At the DFT-HSE06 level, trigonal Al4Mo2O9 [P-3c1, No. 165] shows a net magnetic moment of 0.00 μB per formula unit.

At the r2SCAN+D3 level, CoGa3 [P42/mnm] shows a net magnetic moment of 0.00 μB per formula unit.

At the DFT-HSE06 level, cubic RuCoSi [F-43m, No. 216] (remark: another spin order may be lower) shows a net magnetic moment of 2.96 μB per formula unit.

According to r2SCAN+rVV10, rhombohedral Ba2BiF4 [R3m, No. 160] has a net magnetic moment of 0.00 μB per formula unit.

According to DFT-HSE06, tetragonal VNi5As [P4/mmm, No. 123] (remark: another spin order may be lower) has a net magnetic moment of 1.99 μB per formula unit.

According to r2SCAN+U, orthorhombic BaLu2CoO5 [Pnma, No. 62] has a net magnetic moment of 0.00 μB per formula unit.

At the DFT-r2SCAN level, monoclinic Fe2InSe2 [C2/m, No. 12] shows a net magnetic moment of 0.00 μB per formula unit.

According to revPBE+D3, cubic NbFeSb [F-43m, No. 216] has a net magnetic moment of 0.00 μB per formula unit.

According to r2SCAN+rVV10, trigonal FeGa2S4 [P-3m1, No. 164] has a net magnetic moment of 0.00 μB per formula unit.

According to rVV10+SOC, VTe2 [P-3m1] (remark: other calculations of this phase find no net moment) has a net magnetic moment of 1.20 μB per formula unit.

At the DFT-r2SCAN level, monoclinic Ti3Co3NiPtAl2 [Cm, No. 8] (remark: another spin order may be lower) shows a net magnetic moment of 4.69 μB per formula unit.

According to BLYP, tetragonal TiNbO4 [I-4m2, No. 119] has a net magnetic moment of 0.51 μB per formula unit.

According to r2SCAN+rVV10, orthorhombic NaBi2 [Cmmm, No. 65] has a net magnetic moment of 0.00 μB per formula unit.

According to DFT-r2SCAN, orthorhombic HoMnGe [Pnma, No. 62] (remark: 4f moments left out) has a net magnetic moment of 0.00 μB per formula unit.

According to r2SCAN+U, orthorhombic perovskite LaCrO3 has a net magnetic moment of 0.00 μB per formula unit.

At the DFT-r2SCAN level, tetragonal BaNi2P2 [I4/mmm, No. 139] shows a net magnetic moment of 0.00 μB per formula unit.

According to DFT-HSE06, trigonal TiMnTe4 [P-3m1, No. 164] has a net magnetic moment of 3.27 μB per formula unit.

According to r2SCAN+rVV10, trigonal CaPbMgI6 [P312, No. 149] has a net magnetic moment of 0.00 μB per formula unit.

At the DFT-r2SCAN level, tetragonal Pd5Cu2In2 [P4_2/mnm, No. 136] shows a net magnetic moment of 0.00 μB per formula unit.

According to DFT-PBEsol, tetragonal Sr2RuTaO6 [P4/mmm, No. 123] has a net magnetic moment of 0.97 μB per formula unit.

According to DFT-r2SCAN, cubic ZnZrF6 has a net magnetic moment of 0.00 μB per formula unit.

According to DFT-HSE06, 3R-AgGaO2 has a net magnetic moment of 0.00 μB per formula unit.

According to DFT-HSE06, cubic BeWO4 [Pm-3n, No. 223] has a net magnetic moment of 0.00 μB per formula unit.

At the r2SCAN+rVV10 level, orthorhombic ZnAlPS [Pmn2_1, No. 31] shows a net magnetic moment of 0.00 μB per formula unit.